First-principles data

Hf3Si3N8 in R3 was studied in MACE-MPA-0+D3(BJ) (machine-learned potential), where its unit cell volume (hexagonal axes, 42 atoms) equals 475.4 Å³. La2RhIn8 in P4/mmm was studied in DFT (r2SCAN), where its unit cell volume equals 277.9 Å³ and its number of formula units Z equals 1. SrGeSb2O8 in C2/m was studied in vdW-DF3-opt1, where its unit cell volume (24 atoms) equals 337.1 Å³. Within r2SCAN+rVV10, LaSe2 in P4/nmm is found to have a unit cell volume of 153.4 Å³ and a number of formula units Z of 2. Within HSE12, Pt4NbW3 in I4/mmm is found to have a unit cell volume (16 atoms) of 243.9 Å³. Within DFT (PBEsol), Cr2Co in Fd-3m is found to have a unit cell volume (Z = 8) of 266.3 Å³. MgAu2I4 in I41/a was studied in r2SCAN+rVV10, where its unit cell volume equals 1023 Å³, its number of atoms in the cell equals 28 and its volume per atom equals 36.55 Å³. KNaTiWN4 in I-4 was studied in hybrid DFT (HSE06), where its unit cell volume equals 258.2 Å³, its number of formula units Z equals 2 and its volume per atom equals 16.14 Å³. Within DFT (PBEsol), Ba2Al3Ge in P-6m2 is found to have a unit cell volume of 173.8 Å³ and a number of formula units Z of 1. Within DFT (r2SCAN), Co4PdNi in P3m1 is found to have a unit cell volume (Z = 1) of 69.13 Å³. WMoN2 in Pmma was studied in PET-MAD-S 1.6 (machine-learned potential) (remark: doubtful: the cells may differ in a second way, such as a distortion that only some of them made, so their differences needn't come from the stated change), where its unit cell volume equals 79.95 Å³, its number of formula units Z equals 2 and its volume per atom equals 9.993 Å³. LuSeCl in Pmmn was studied in rev-vdW-DF2, where its unit cell volume (6 atoms) equals 162.8 Å³. Lu2NbVO8 in I-4m2 was studied in WC, where its unit cell volume (Z = 2) equals 320.0 Å³. YPdSi2 in R-3m was studied in DFT (r2SCAN), where its unit cell volume (hexagonal axes) equals 217.1 Å³, its number of formula units Z equals 3 and its volume per atom equals 18.09 Å³. KHoS2 in R-3m was studied in r2SCAN+rVV10, where its unit cell volume (hexagonal axes) equals 301.3 Å³, its number of atoms in the cell equals 12 and its volume per atom equals 25.11 Å³. C2Cl4N3P in Cmcm was studied in PET-MAD-S 1.6+D3(BJ) (machine-learned potential), where its unit cell volume equals 772.2 Å³, its number of atoms in the cell equals 40 and its volume per atom equals 19.31 Å³. Within DFT (PBEsol), Ga3Al5N7As in P3m1 is found to have a unit cell volume (Z = 1) of 194.0 Å³. SnSiGe2 in P-4m2 was studied in DFT (PBEsol), where its unit cell volume equals 98.86 Å³ and its number of atoms in the cell equals 4. Within r2SCAN+rVV10, La4IrNSe2 in P2/m is found to have a unit cell volume of 203.9 Å³, a number of atoms in the cell of 8 and a volume per atom of 25.49 Å³. KAu4Sn2 in I4/mcm was studied in DFT (PBE), where its unit cell volume equals 689.9 Å³, its number of atoms in the cell equals 28 and its volume per atom equals 24.64 Å³. Within DFT (r2SCAN), Ce3Ni2Si8 in Cmmm is found to have a unit cell volume of 454.0 Å³ and a number of atoms in the cell of 26. RbYbI3 in Pnma was studied in r2SCAN+rVV10, where its unit cell volume (20 atoms) equals 805.4 Å³ and its volume per atom equals 40.27 Å³. BaCuGa in P-6m2 was studied in DFT (r2SCAN), where its unit cell volume equals 80.43 Å³, its number of atoms in the cell equals 3 and its volume per atom equals 26.81 Å³. aluminium metaphosphate (AlP3O9) in Cc was studied in DFT (r2SCAN), where its unit cell volume (52 atoms) equals 607.9 Å³. Within DFT (PBEsol), TiSiC2 in R3m is found to have a unit cell volume (hexagonal axes, 12 atoms) of 139.0 Å³ and a volume per atom of 11.59 Å³. Within r2SCAN+rVV10, C10H30N4NiO6 in P-1 is found to have a unit cell volume of 395.2 Å³ and a number of atoms in the cell of 51. Within PET-OMAD-S (machine-learned potential), MgHg3ZnTe5 in R3m is found to have a unit cell volume (hexagonal axes) of 991.3 Å³ and a number of atoms in the cell of 30. Sc2TiNi4Si4 in Immm was studied in DFT (r2SCAN), where its unit cell volume equals 300.3 Å³, its number of atoms in the cell equals 22 and its volume per atom equals 13.65 Å³. B5SbAs4 in R3m was studied in PET-OMat-S (machine-learned potential), where its unit cell volume (hexagonal axes, Z = 3) equals 446.0 Å³. Within PBEsol+D3(BJ)-ATM+SOC, Na4Au2PAs in Amm2 is found to have a unit cell volume of 324.4 Å³ and a number of atoms in the cell of 16. RbAgSiBr6 in P312 was studied in DFT (PBEsol), where its unit cell volume (9 atoms) equals 304.1 Å³ and its volume per atom equals 33.79 Å³. Within DFT (PBEsol), B2 RuTa is found to have a unit cell volume of 30.97 Å³, a number of atoms in the cell of 2 and a volume per atom of 15.48 Å³.